Ti4ZnPd (Cmmm, orthorhombic) was studied in r2SCAN meta-GGA, where its lowest zone-center optical phonon frequency (negative if imaginary) equals 62.52 cm⁻¹.
Within r2SCAN meta-GGA, LaTi2Sn (Cmcm, orthorhombic) is found to have an elastic tensor component C44 of 49.4 GPa, an elastic tensor component C55 of 77.4 GPa and an elastic tensor component C66 of 47.2 GPa.